Computed values

crystal, symmetry, theory, computed bandgap energy [eV]
Mg2AlSbO6, R3, HSE06, 5.19